B4PAs2Sb (R3m), +1% biaxial strain in the (11-20) plane
functional: r2SCAN
lowest optical phonon at the zone centre (negative if imaginary): 94.17 cm⁻¹

rhombohedral Zn3Al2S5Se (No. 146), -0.5% isotropic strain within the (0001) plane
functional: PBEsol
lowest optical phonon at the zone centre (negative if imaginary): 74.70 cm⁻¹
mean electronic relative permittivity: 5.778
long-wavelength refractive index (mean over directions): 2.404
birefringence (extraordinary less ordinary index): 0.030

tetragonal Sb2S (No. 129)
functional: r2SCAN+D3(BJ)
lowest optical phonon at the zone centre (negative if imaginary): -33.80 cm⁻¹

hexagonal HfPd2Si (No. 194)
functional: PET-MAD-S 1.6 (machine-learned potential)
lowest optical phonon at the zone centre (negative if imaginary): 93.66 cm⁻¹

orthorhombic BaAgAuS2 (No. 67)
functional: PET-OMAD-S (machine-learned potential)
lowest optical phonon at the zone centre (negative if imaginary): 41.45 cm⁻¹

tetragonal In2GaPAs2 (No. 119)
functional: PET-MAD-S 1.6 (machine-learned potential)
lowest optical phonon at the zone centre (negative if imaginary): 62.58 cm⁻¹
mean lattice thermal conductivity at 300 K: 22.39 W/(m K)
lattice thermal conductivity across the c axis at 300 K: 24.27 W/(m K)
lattice thermal conductivity along the c axis at 300 K: 18.63 W/(m K)
mean lattice thermal conductivity at 300 K with a single isotope of each element: 22.50 W/(m K)

orthorhombic Y3PS2 (No. 71)
functional: PBEsol
lowest optical phonon at the zone centre (negative if imaginary): 115.3 cm⁻¹

tetragonal PbGeTe4 (No. 97), +1% (001) biaxial strain, out-of-plane dimension fixed
functional: HSE06
lowest optical phonon at the zone centre (negative if imaginary): -111.0 cm⁻¹